Calculated properties

Compound, Space group, Functional, ΔE_RPA = E(FM) − E(lowest antiparallel order) [meV per magnetic atom]
CuVF6, P-1, derived from the RPA on the spins' coupling (on r²SCAN+U's orbitals), 7